warwickite MgScO(BO3) was studied in r²SCAN, where its heat capacity at 50 K and constant volume equals 8.4 J/(mol K), its heat capacity at 100 K and constant volume equals 36.4 J/(mol K), its heat capacity at 200 K and constant volume equals 85.4 J/(mol K), its heat capacity at 298 K and constant volume equals 114.1 J/(mol K), its heat capacity at 600 K and constant volume equals 151.2 J/(mol K) and its heat capacity at 1000 K and constant volume equals 165.2 J/(mol K).
Within r²SCAN, Zr4N3 (#12) is found to have a heat capacity at 50 K and constant volume of 17.5 J/(mol K), a heat capacity at 100 K and constant volume of 60.2 J/(mol K), a heat capacity at 200 K and constant volume of 114.8 J/(mol K), a heat capacity at 298 K and constant volume of 140.7 J/(mol K), a heat capacity at 600 K and constant volume of 164.5 J/(mol K) and a heat capacity at 1000 K and constant volume of 170.8 J/(mol K).